First-principles data

formula & space group & system & method & remark & result \\
\hline
RbK2AlSb2 & Ibam, No. 72 & - & r2SCAN+rVV10 & - & rubidium electric field gradient (V$_{zz}$) -8.25 ×10²¹ V/m²; η of the EFG at Rb 0.09; magnitude of the Rb quadrupole coupling constant 26.6 MHz; highest nuclear quadrupole resonance frequency of rubidium 13.3 MHz; potassium electric field gradient (V$_{zz}$) -2.44 ×10²¹ V/m²; η of the EFG at K 0.53 \\
tetragonal MgFe$_3$Cr$_8$O$_{16}$ & P$\bar{4}$m2 & - & r2SCAN+U and HSE06 & - & static k value 13 \\
wurtz-stannite Ag$_2$ZnSiS$_4$ & - & - & DFT-r2SCAN & signs depend on the cell's orientation & electro-optical coefficient r33 -2.72 pm/V; electro-optical coefficient r23 1.58 pm/V; electro-optical coefficient r42 1.23 pm/V; electro-optical coefficient r51 1.22 pm/V; electro-optical coefficient r13 0.68 pm/V \\
Pt(111)/Y$_3$Ge$_5$(010) interface, lattice match 4 & - & - & r2SCAN+rVV10 & - & work of separation 3.53 J/m^2; smallest cross-interface atomic separation 2.35 Å; contact potential difference Φ(Pt) − Φ(Y$_3$Ge$_5$) 1.89 eV \\
ScBiS & P4/nmm & - & LAK & - & atomic volume 25 Å3/atom \\
elpasolite Rb2NaYF6 & Fm-3m & (110) surface, ending in half a plane of F over Rb2NaYF2 & DFT-r2SCAN & - & occupied surface-state energy referenced to the valence band top 0.66 eV; empty surface state depth below E$_C$ 0.26 eV; direction-averaged surface stress (tensile positive) -0.3 N/m \\
CeRuSiH & P4/nmm & - & DFT-r2SCAN & - & plasma frequency ω$_p$ 1.85 eV; v$_F$,rms 2.15 ×10⁵ m/s; ρ$_0$ × λ 33.9 ×10⁻¹⁶ Ω m²; lowest plasma frequency ω$_p$ 1.51 eV; largest intraband plasma frequency 2.00 eV; product of bulk resistivity and mean free path (ρ$_{0λ}$) along the optimal axis 28.9 ×10⁻¹⁶ Ω m² \\
triclinic NH$_4$ZnBr$_3$ & P1 & - & r2SCAN+rVV10 & - & energy above the ground-state hull 12 meV/atom; E$_{coh}$ 2.98 eV/atom; mass density 3.08 g/cc \\
monoclinic Cu$_2$CdGeTe$_2$Se$_2$ & C2 & conduction electrons & HSE06+SOC & - & peak thermoelectric power factor per relaxation time at 300 K for a thermopower magnitude of 100 μV/K or more 1.9 ×10¹⁰ W/(m K² s) \\
monoclinic Ca$_2$ScPuN$_4$ & P2/m & - & DFT-r2SCAN & - & Pu-site μ$_{spin}$ magnitude (incl. SOC) 2.64 Bohr magnetons \\
Al11O15N & P1 & C on O's site, site 1a at 0.78 0.74 0.99, in the growth that favours it most & r2SCAN with HSE06 band edges & - & defect formation energy of the +4 charge state for E$_F$ at the valence band edge -2.71 eV; defect formation energy of the +3 charge state for E$_F$ at the valence band edge -0.34 eV; defect formation energy of the +1 charge state for E$_F$ at the valence band edge 1.95 eV; defect formation energy of the 0 charge state for E$_F$ at the valence band edge 4.28 eV; defect formation energy of the -1 charge state for E$_F$ at the valence band edge 6.83 eV; defect formation energy of the -2 charge state for E$_F$ at the valence band edge 10.65 eV \\
rhombohedral Sc$_3$NbCo$_8$ & R3m & - & DFT-r2SCAN & - & density of electronic states at ε$_F$ 0.93 per eV per atom \\
tetragonal ZnBeGe$_2$N$_4$ & I$\bar{4}$ & beryllium-on-germanium antisite defect, crystallographic site 2b, atomic coordinates (0, 0, 0.5) & r2SCAN with HSE06 band edges & - & full width at half maximum of the emission band at 300 K for electron capture at charge -1 0.47 eV \\
rhombohedral TlNdTe$_2$ & R$\bar{3}$m & - & r2SCAN+rVV10 shifted to the HSE06 gap & 4f levels left out & computed onset–gap separation (E$_{onset}$ − E$_{gap}$) 1.27 eV; direct-transition absorption onset at α = 10 × 10⁴ cm⁻¹ 2.77 eV; direct-transition absorption coefficient α(589 nm) 0.083 per μm; maximum theoretical PV efficiency for a 0.5-micrometer-thick absorber (direct absorption only) 6.0 % \\
orthorhombic PbO & Pnma & - & r2SCAN+rVV10 & - & F$_{vib}$ including zero-point energy at 50 K 37 meV/atom; F$_{vib}$ including zero-point energy at 100 K 32 meV/atom; F$_{vib}$ including zero-point energy at 200 K 10 meV/atom; F$_{vib}$ including zero-point energy at 298 K -21 meV/atom; F$_{vib}$ including zero-point energy at 600 K -157 meV/atom; F$_{vib}$ including zero-point energy at 1000 K -396 meV/atom \\
orthorhombic HfTaGa & Ima2 & - & r2SCAN-L & - & E$_f$ -0.4 eV/atom \\
orthorhombic In$_2$Ga$_6$As$_3$Sb$_5$ & Fmm2 & - & DFT-HSE06 & - & computed maximum gap around the Fermi energy 0.451 eV; computed HOMO-LUMO gap 0.451 eV \\
Ba6IrAgAu2 & R3 & - & DFT-r2SCAN & - & plasma frequency ω$_p$ 1.67 eV; v$_F$,rms 3.03 ×10⁵ m/s; lowest plasma frequency ω$_p$ 1.44 eV; largest intraband plasma frequency 2.06 eV \\
(001) monoclinic CoO$_2$ surface & C2/m & top layer O, then Co & r2SCAN+U+rVV10 & - & computed band gap energy at the crystal face 1.35 eV \\
rhombohedral Cd$_3$ZnS$_3$Se & R3m & - & PET-OMat-S (machine-learned potential) & without LO-TO splitting & highest optical phonon frequency at Γ 268 cm⁻¹ \\
Rh3Te8 & R-3 & - & DFT-r2SCAN & - & ħω_p,a 2.7 eV; plasma energy along the c axis 1.4 eV \\
tetragonal W$_2$Pt$_3$ & I4/mmm & - & PET-OMat-S (machine-learned potential) & - & lowest optical-branch frequency at the BZ center (negative for an imaginary mode) 58.84 cm⁻¹ \\
(11$\bar{2}$0) rhombohedral Cd$_2$Hg$_2$STe$_3$ surface & R3m & film thickness 4.5 Å & DFT-HSE06 & doubtful: it includes the strain energy of another functional's geometry & γ$_{surf}$ 0.1 J/m^2 \\
monoclinic Na$_3$In(PO$_4$)$_2$ & C2/m & - & DFT-r2SCAN & - & high-frequency dielectric constant 2.64; ε$_{ion}$ 9.71; real part of the refractive index 1.62; linear birefringence 0.051; below-bandgap Fresnel reflectance 0.057; clamped-ion polarisability 14.0 Å³ per formula unit \\
monoclinic C$_6$H$_{21}$Cl$_3$N$_2$ & P2$_1$ & - & r2SCAN+rVV10 & - & C 2p orbital occupancy per atom 3.1; C 2p-band center vs. VBM (occupied states) -4.48 eV; H 1s orbital occupancy per atom 0.6; H 1s-band center vs. VBM (occupied states) -4.67 eV; N 2p orbital occupancy per atom 2.9; N 2p-band center vs. VBM (occupied states) -6.09 eV \\
YBS3 & C2/m & +0.75% biaxial strain in the (001) plane & DFT-HSE06 & - & computed VBM–CBM gap 2.3 eV \\
triclinic Bi$_4$GaGe$_4$O$_{14}$(AsO$_4$) & P1 & - & r2SCANh & - & computed VBM–CBM gap 3.3 eV \\
orthorhombic Cu$_5$NiS$_4$ & Pmmn & - & DFT-r2SCAN & - & atomic volume 16 Å3/atom \\
Ga$_2$AsSb(110) contacted by Lu$_3$Si$_5$ & - & - & DFT-r2SCAN & - & interfacial energy σ -0.03 J/m^2 \\
tetragonal YRhAu$_2$ & P4/mmm & - & DFT-HSE06 & - & computed VBM–CBM gap 0.0 eV \\
CoRh2Pt & I-4m2 & - & DFT-r2SCAN & - & Fermi-level density of states g(E$_F$) in the presence of SOC 0.98 per eV per atom; cohesive energy with SOC 5.11 eV/atom \\
orthorhombic Sr$_2$Au$_3$Zn$_2$ & Cmcm & - & DFT-r2SCAN & - & spectral width of the indefinite-permittivity range 0.00 eV; mean imaginary part of the interband dielectric function from 800 to 2500 nm 39 \\